Calculated properties

LDA predicts that CSi7 (#115) has a volume of the conventional unit cell (8 atoms) of 135.9 Å³.

r2SCAN predicts that Ca2Ni2Ga (Immm) has a unit cell volume (10 atoms) of 192.8 Å³.